{"formula": "ZrTiO4", "sg": "P21", "xc": "SevenNet-0 (machine-learned potential)", "unit cell volume (12 atoms) [Å³]": 133.2}
{"formula": "SrFe3(PO4)3", "sg": "Imma", "xc": "r2SCAN+U", "unit cell volume [Å³]": 924.2, "number of formula units Z": 4}
{"formula": "N2OTi2", "sg": "#164", "xc": "PBEsol", "unit cell volume (5 atoms) [Å³]": 48.81}
{"formula": "CaInPt2Ti", "sg": "#119", "xc": "PBEsol", "unit cell volume (10 atoms) [Å³]": 203.3}
{"formula": "cubic mercury telluride", "sg": "#216", "xc": "PBEsol", "unit cell volume (8 atoms) [Å³]": 276.8}
{"formula": "GeLaZn", "sg": "#119", "xc": "PBEsol", "unit cell volume (12 atoms) [Å³]": 267.6}
{"formula": "1T-tin diselenide", "xc": "PBE+D3(BJ)", "unit cell volume (Z = 1) [Å³]": 76.72}
{"formula": "B4C4CaZr", "sg": "#83", "xc": "MACE-MPA-0 (machine-learned potential)", "unit cell volume [Å³]": 95.82, "number of atoms in the cell": 10}